compound; space group; method; bulk modulus [GPa]; experiment
Ni₅PdB₂; Immm; r2SCAN; 218; -
Mg₂Sc₂Zr; I4/mmm; HSE06; 55; -
YRh₂GaSi; P4/nmm; r2SCAN; 156; -
Ca₃Au₄In₇; C2/m; r2SCAN; 66; -
BaZrTe₃; Pnma; r2SCAN+rVV10; 38; -
AgCrO2F2; P21/m; r2SCAN+U; 75; -
Sn₃PtS₂Se₆; P2/m; MACE-MPA-0+D3(BJ) (machine-learned potential); 40; -
Ti3TaFe; C2/m; r2SCAN; 135; -
YNi₅Si₃; Pnma; r2SCAN; 178; -
potassium manganese chloride (KMnCl₃); Pnma; r2SCAN+U; 25; -
Rb₂CuPd₂S₄; Fmmm; r2SCAN+rVV10; 30; -
CaTi₂Al₂₀; Fd3̄m; r2SCAN; 90; -
InGa3Al2Sb6; Pmm2; PET-OMAD-S (machine-learned potential); 48; -
lanthanum lutetium oxide (LaLuO₃); R3̄; r2SCAN; 131; -
Sc₂PdAuGa₄; Amm2; r2SCAN; 116; -
layered LCO; R3̄m; r2SCAN; 164; bulk modulus = 149 GPa